Computed values

## ordered Hf0.5Zr0.5O2 (Pc), zirconium-site yttrium next to hafnium-site tantalum (Y_Zr–Ta_Hf), an ordered alloy
HSE results
remark: some electrons of Ta_Hf–Y_Zr(-5) may be the host's own; Ta_Hf–Y_Zr(-5) may not be converged; some electrons of Ta_Hf(-4) may be the host's own
binding energy (positive if they attract) (Fermi level at the conduction band's bottom): -0.37 eV

## monoclinic zirconium oxide, oxygen-site vacancy next to zirconium-site calcium (V_O–Ca_Zr)
HSE results
remark: the host may rearrange around Ca_Zr–v_O(+2); a lower state of Ca_Zr–v_O(+2) may be missing; the host may rearrange around Ca_Zr(0)
binding energy (positive if they attract) (Ca_Zr(0) + v_O(+2) → Ca_Zr–v_O(+2)): 0.86 eV